First-principles data

When the (10-10) surface of θ-TaN [P-6m2] is calculated with RPBE (remark: on the Ta side of (10−10), next to Ta), the RPBE energy barrier for N2 dissociation from the molecularly adsorbed state is 1.41 eV.